Calculated properties

formula, space group, case, method, remark, result
Cu2 F7 Tl3, I4/mmm, -, r2SCAN, -, magnitude of m_s(Cu) with SOC 0.74 Bohr magnetons
Cu1 Hf3 Zn12, P4/mmm, -, r2SCAN, -, "real part of the dielectric constant at a wavelength of 633 nm -9.5; optical dielectric constant (imaginary part, 633 nm) 21"
Pd2 Si2 Ti1 Zr1, R3m, -, PBEsol, without LO-TO splitting, highest Γ-point phonon frequency 321 cm⁻¹
Al4 O9 Sr3, P-1, T = 300 K, r2SCAN, -, median mean free path of heat carriers 46 nm; κ-weighted median phonon speed 3.2 km/s; thermal-conductivity-weighted median phonon lifetime 13 ps
Ag2 Al3 Zn4, C2/m, -, r2SCAN, -, small-sphere absorption in water over the 400–700 nm range 6.3 μm²/μm³; small-sphere absorption in water over the 700–1350 nm range 2.0 μm²/μm³
Co2 Mg1 O8 P2, P2_1/c, "(010) surface, outermost layer a half layer of Mg, subsurface O", r2SCAN+U, -, surface energy 1.0 J/m²
As1 Cu3 S2 Se2, C2, holes, r2SCAN+SOC, "The undoped crystal's own electrons and holes change the coefficient by 10 μV/K or more up to 10²¹ per cm³ at 300 K, up to 10²¹ at 600 K and up to 10²¹ at 900 K, and the second set's often at heavier doping and lower temperature too. Those values hang on the overlap, and on giving electrons and holes the same relaxation time. r2SCAN can close a real gap. HSE06 gives these bands a gap of 0.21 eV", Seebeck coefficient at 900 K and a carrier concentration of 1e+18 cm⁻³ 49 μV K⁻¹; Seebeck coefficient at 900 K and a carrier concentration of 1e+19 cm⁻³ 50 μV K⁻¹; Seebeck coefficient at 900 K and a carrier concentration of 1e+20 cm⁻³ 56 μV K⁻¹; Seebeck coefficient at 900 K and a carrier concentration of 1e+21 cm⁻³ 83 μV K⁻¹
YAg2Si2, I4/mmm, -, r2SCAN, -, "temperature coefficient of resistance (TCR) at 300 K 0.37 % per K; volume resistivity at 77 K 1.7 μΩ cm; electrical resistivity ρ at 300 K of a 8 nm wire oriented along the most favourable of the three axes 38 μΩ cm; current-weighted electron mean free path at 300 K 19 nm; transport relaxation time τ_tr (Drude model, 300 K) 21 fs; electronic thermal conductivity from the Wiedemann–Franz law at 300 K 62 W/mK"
Cd1 Te3 Zn2, Cc, "cadmium-on-zinc antisite, Wyckoff position 4a at (0.0, 0.25, 0.5), chemical potentials most favourable to the defect", r2SCAN+rVV10 with HSE06 band edges, -, ΔH_f (E_F = E_VBM + E_g/2) 0.05 eV
Cu3 F4 H8 N2 O12 P4, P2_1/c, -, HSE06, -, magnitude of the largest Cu magnetic moment within atomic spheres 0.80 Bohr magnetons
NiSe3O9, Cc, -, r2SCAN+U, -, Curie-Weiss temperature θ_CW -7.5 K
As1 P1 Si1 Zn1, I2_12_12_1, -, r2SCAN+rVV10, -, net magnetic moment μ 0.0 μB/atom
cinnabar-type CdTe, P3121, -, r2SCAN, -, lattice parameter a 4.561 Å; unit cell dimension c 10.48 Å
Ca2 Pd2 Sn1, C2/c, -, r2SCAN, -, volume 23 Å³/atom
C1 N1 S1 Zr3, P-3m1, -, r2SCAN, -, principal EFG component V_zz at the S site 3.46 ×10²¹ V/m²; electric field gradient asymmetry η at the sulfur nucleus 0.00; magnitude of e²qQ/h at the S site 5.80 MHz; highest nuclear quadrupole resonance frequency of sulfur 2.90 MHz
Fr2 O12 Te3 Zr1, R-3m, -, r2SCAN shifted to the HSE06 gap, -, n(0) 1.90; electronic part of the relative permittivity (ε_el) 3.60; optical constant n at 589 nm 1.94; long-wavelength Δn 0.045; birefringence at 589 nm 0.051; Abbe number (ν_d) 32
TmMn2Ge2, I4/mmm, -, SCAN+rVV10, -, net magnetic moment μ 1.3 μB/atom
Al1 Nb2 Sb3, P-4m2, -, r2SCAN, -, compression modulus 122 GPa
In5 P2 S3 Sb1, Pmm2, -, r2SCAN, -, volume 28 Å³/atom
Br1 Cl2 Nb1 O1, C2, "selenium-on-bromine substitution, sublattice concentration 1/6", rVV10, -, net magnetic moment of the simulation cell (spin only) 1 Bohr magnetons; largest single-site spin moment (m_max) 0.550 Bohr magnetons
H1 Sc1 Sn1, Pnma, temperature: 300, r2SCAN, "without scattering by electrons; metallic, and in good metals electrons carry most of the heat; the lattice part leaves out scattering by electrons, so may be too high", "lattice thermal conductivity along the most conductive direction at 300 K (BTE, r2SCAN) 2.77 W/mK; lattice contribution to the thermal conductivity at 300 K (directional average, single isotope per element, r2SCAN + BTE) 2.15 W/mK; a-axis lattice thermal conductivity at 300 K (r2SCAN, phonon BTE) 1.42 W/mK; lattice thermal conductivity along the b axis at 300 K (BTE, r2SCAN) 2.77 W/mK; phonon thermal conductivity along the c axis at 300 K from r2SCAN Boltzmann transport calculations 2.05 W/mK"
Al1 Ga1 In3 P5, R3m, -, PBEsol, doubtful, "orientationally averaged electronic relative permittivity ε_r,∞ 10.57; directionally averaged long-wavelength refractive index 3.251"
V3C, Pmmn, -, r2SCAN, -, shear modulus 110 GPa; Young's modulus of elasticity 282 GPa; transverse contraction ratio 0.29; mass density 5.94 g/cm^3; bulk modulus of elasticity 219 GPa; universal elastic anisotropy index 0.14
Ba2In4Sn3Ge, P-4m2, -, r2SCAN, -, ρλ along the worst axis 129 ×10⁻¹⁶ Ω m²
Co2 O6 Te1, P4_2/mnm, -, r2SCAN, -, volume 10 Å³/atom
In1 Nb10 Sn3 Ti2, Pmmm, -, r2SCAN, -, D(E_F) with spin-orbit interaction 1.31 per eV per atom
F6 Li1 Rb2 Y1, Fm-3m, -, r2SCAN shifted to the HSE06 gap, -, n(0) 1.47; electronic part of the relative permittivity (ε_el) 2.16; optical constant n at 589 nm 1.48; Abbe number (ν_d) 100; photon energy at which the direct absorption coefficient reaches 1 μm⁻¹ 9.52 eV; calculated absorption onset relative to the band gap 0.17 eV
InAlO3, P63/mmc, at 600 K, r2SCAN, -, lattice thermal conductivity along the a axis 13 W/mK; lattice thermal conductivity κ_l in the b direction 13 W/mK; κ_ph ∥ c 12 W/mK
Cd6MnO8, Fm-3m, -, r2SCAN+U, -, shear modulus 51 GPa; Young's modulus of elasticity 136 GPa
Al2 Ga2 P1 Sb3, C2, -, MACE-MPA-0 (machine-learned potential), -, ΔH_f -0.2 eV atom⁻¹
C10H7NS, P-1, -, r2SCAN+rVV10, -, elastic tensor component C24 -1.0 GPa; elastic tensor component C25 2.1 GPa; elastic tensor component C26 1.3 GPa; elastic tensor component C34 6.8 GPa; elastic tensor component C35 -2.8 GPa; elastic tensor component C36 -3.1 GPa
hexagonal La2O3, P-3m1, N on O's site next to Y on La's site, PBE0, the host may rearrange around N_O–Y_La(+3); the host may rearrange around N_O(+3); N_O(+3) may not be converged, pair binding energy (energy released on pairing) for (N_O-Y_La)[3+] formed from N_O[3+] + Y_La[0] 0.52 eV